Calculated properties

Formula & Space group & Case & Theory & Remark & Result \\
\hline
CaMgSn$_{2}$O$_{6}$ & R3, #146 & temperature: 300 & Boltzmann equation in r²SCAN & - & average κ$_{L}$ at 300 K (BTE, r2SCAN) 9.13 W/m·K; r2SCAN phonon thermal conductivity κ$_{ph}$ in the direction of poorest heat conduction at 300 K 7.40 W/m·K; ratio of largest to smallest principal lattice thermal conductivity at 300 K from the phonon Boltzmann equation at the r²SCAN level 1.35; mean relative spectral width of the phonon modes at 300 K from Boltzmann transport theory at the r²SCAN level 1.54 %; fraction of the phonon thermal conductivity carried by interband tunneling at 300 K (r2SCAN BTE) 3.02 % \\
Mg$_{8}$PdIn$_{2}$ & I4/mmm, #139 & - & DFT-r2SCAN & - & Pd 4d PDOS at E$_{F}$ (states/eV/Pd atom) 0.076; In 5s PDOS at E$_{F}$ (states/eV/In atom) 0.051; In 5p PDOS at E$_{F}$ (states/eV/In atom) 0.55 \\
YAlSi & Cmcm, #63 & conduction-band electrons & r²SCAN with spin–orbit coupling & The undoped crystal's own electrons and holes change the coefficient by 10 μV/K or more up to 10²¹ per cm³ at 300 K, up to 10²¹ at 600 K and up to 10²¹ at 900 K, and the second set's often at heavier doping and lower temperature too. Those values, of which some even have their sign reversed, hang on the overlap, and on giving electrons and holes the same relaxation time. r2SCAN can close a real gap & Seebeck coefficient at 900 K and a carrier concentration of 1e+18 cm⁻³ 9 uV/K; Seebeck coefficient at 900 K and a carrier concentration of 1e+19 cm⁻³ 9 uV/K; Seebeck coefficient at 900 K and a carrier concentration of 1e+20 cm⁻³ 9 uV/K; Seebeck coefficient at 900 K and a carrier concentration of 1e+21 cm⁻³ 10 uV/K \\
TiNiGa on Ge(110) & - & - & r²SCAN with HSE06 band edges & this method failed its lab check & Φ$_{Bn}$ 0.42 eV; Φ$_{Bp}$ 0.23 eV \\
LaCuTe$_{2}$ & P$\bar{4}$2$_{1}$m, #113 & - & r²SCAN+rVV10 & - & magnitude of the La quadrupole coupling constant 32.6 MHz; highest La NQR frequency 6.52 MHz; EFG tensor eigenvalue V$_{zz}$ for Te 19.9 ×10²¹ V/m²; (V$_{xx}$ − V$_{yy}$)/V$_{zz}$ at the Te site 0.63 \\
ScAuZn$_{3}$ & Imm2, #44 & - & DFT-r2SCAN & - & Sc 3d electron count per atom (filled states) 2.3; centroid of the occupied Sc 3d PDOS (E$_{F}$ = 0) -2.05 eV; Au 5d electron count per atom (filled states) 9.7; centroid of the occupied Au 5d PDOS (E$_{F}$ = 0) -5.34 eV; Zn 3d electron count per atom (filled states) 10; centroid of the occupied Zn 3d PDOS (E$_{F}$ = 0) -7.74 eV \\
Mg$_{6}$PdO$_{8}$ & Fm$\bar{3}$m, #225 & - & DFT-r2SCAN & - & electron Fröhlich coupling constant 2.04; conduction-band polaron binding energy 161 meV; effective mass of the electron polaron 1.3 m_0; Fröhlich coupling constant α for holes 6.65; average LO phonon energy 77 meV \\
Y$_{4}$SnTe$_{3}$ (101) surface & I4/mmm, #139 & terminated by a half-occupied layer of YTe over YTe and YSn & r²SCAN+rVV10 & - & shift of the outer Te atoms toward the vacuum, relative to the slab midplane 0.17 angstrom; shift of the outer Y atoms toward the vacuum, relative to the slab midplane -0.34 angstrom \\
YPt$_{4}$Au & F$\bar{4}$3m, #216 & - & DFT-r2SCAN & - & Drude plasma energy ħΩ_p 5.32 eV; RMS Fermi velocity 6.67 ×10⁵ m/s; figure of merit ρ$_{0λ}$ 11.9 ×10⁻¹⁶ Ω m² \\
TiZr$_{2}$S$_{3}$Se$_{3}$ & P3m1, #156 & - & rVV10 & - & ΔH$_{f}$ -1.41 eV atom⁻¹ \\
MgAg2Al2 & C2/m & +3.6% biaxial strain in the (001) plane & DFT-r2SCAN & doubtful & E$_{strain}$ 14.43 meV per atom \\
Cd3BeTe4 & P-43m & temperature: 300 & DFT-PBEsol & - & lattice thermal conductivity along the most conductive direction at 300 K from the Boltzmann transport equation with PBEsol 4.62 W/m·K; directionally averaged isotopically pure lattice thermal conductivity κ$_{lat}$ at 300 K from the Boltzmann transport equation with the PBEsol functional 4.71 W/m·K; 4ph share of the total scattering rate of heat-carrying phonons in a PBEsol phonon BTE calculation at 300 K 22.0 %; PBEsol BTE phonon MFP at 50% thermal conductivity accumulation at 300 K 77.0 nm; a-axis lattice thermal conductivity at 300 K (BTE, PBEsol) 4.62 W/m·K; κ$_{ph}$,b (300 K, PBEsol BTE) 4.62 W/m·K \\